Simulation summary

Zr2Ga [I4/mcm]
functional: TM
unit cell volume (Z = 4): 240.9 Å³

TiNb [I4_1/amd]
functional: PET-MAD-S 1.6 (machine-learned potential)
unit cell volume: 283.7 Å³
number of formula units Z: 8

YSi2 [P6/mmm]
functional: PET-OMAD-S (machine-learned potential)
unit cell volume: 55.80 Å³
number of formula units Z: 1

LaAg2Sn2 [C2/m]
functional: r2SCAN meta-GGA
unit cell volume: 491.8 Å³
number of formula units Z: 4

ZnO [F-43m]
functional: PBEsol+D3(BJ)
unit cell volume: 92.80 Å³
number of formula units Z: 4
volume per atom: 11.60 Å³

Ba2Ca2Mg [I4/mmm]
functional: r2SCAN meta-GGA
unit cell volume: 472.5 Å³
number of atoms in the cell: 10

TlBaTaSe4 [P21/m]
functional: DFT (PBE)
unit cell volume: 487.9 Å³
number of formula units Z: 2

Ti2Ni2GaP [R3m]
functional: DFT-LDA
unit cell volume (hexagonal axes, 18 atoms): 245.1 Å³

MgTa2N3 [P63/mcm]
functional: r2SCAN meta-GGA
unit cell volume: 245.3 Å³
number of formula units Z: 4

HfVTa4Nb4 [P-1]
functional: HISS
unit cell volume (Z = 1): 180.4 Å³
volume per atom: 18.04 Å³

Pd2RuPtSi8 [Pmm2]
functional: DFT (PBE)
unit cell volume (Z = 1): 191.3 Å³

Al [Fm-3m]
functional: RPBE
unit cell volume (4 atoms): 67.20 Å³
volume per atom: 16.80 Å³

Nb2Mn3Ir5 [P4/m]
functional: DFT (PBE)
unit cell volume (Z = 2): 292.8 Å³
volume per atom: 14.64 Å³

Ta2BAs [P6_3/mmc]
functional: DFT (PBE)
unit cell volume (8 atoms): 119.0 Å³
volume per atom: 14.87 Å³

NaCoNp2S4 [Cmcm]
functional: r2SCAN meta-GGA
unit cell volume (32 atoms): 739.5 Å³

monoclinic HfO2 [P2_1/c]
functional: MACE-MPA-0+D3(BJ) (machine-learned potential)
unit cell volume (Z = 4): 138.8 Å³

Cs2TeAt6 [I4/mmm]
functional: HSE06 hybrid DFT
unit cell volume (Z = 2): 907.5 Å³

AlIn2GaAs2Sb2 [Pmm2]
functional: DFT (PBEsol)
unit cell volume: 227.6 Å³
number of formula units Z: 1

WHfS2Se2 [Pm]
functional: PBE+D3(BJ)
unit cell volume: 242.3 Å³
number of formula units Z: 2

CuGa3O6 [R-3]
functional: r2SCAN meta-GGA
unit cell volume (hexagonal axes, Z = 24): 2302 Å³

fluorite-type BaBr2 [Fm-3m]
functional: r2SCAN meta-GGA
unit cell volume: 460.8 Å³
number of atoms in the cell: 12

Ca3Y2Sb3O14 [C2/m]
functional: r2SCAN meta-GGA
unit cell volume: 574.6 Å³
number of atoms in the cell: 44

LiLaAu4O8 [Pmm2]
functional: r2SCAN meta-GGA
unit cell volume (Z = 1): 204.1 Å³
volume per atom: 14.58 Å³

Cs2H2Te [C2/c]
functional: PET-OMat-S (machine-learned potential)
unit cell volume: 728.6 Å³
number of formula units Z: 4
volume per atom: 36.43 Å³